At the r2SCAN meta-GGA level, Fe6RhIr3 in P21/m, No. 11 shows a computed Eg^SOC of 0.00 eV.
At the r2SCAN meta-GGA level, Ti3CrIr2 in Cmmm shows a B0 of 228 GPa.
At the DFT (PBEsol) level, HfIrNiSi2 in Cccm, No. 66 shows an E_form of -0.85 eV atom⁻¹.
At the r2SCAN meta-GGA level, crystalline Sc on amorphous ZrO2 with 2 O/nm² between them (remark: a learned potential made the glass) shows a vacuum work function of the separated metal slab of 3.332 eV and a work per unit area to separate the interface without relaxation of 5.073 J/m^2.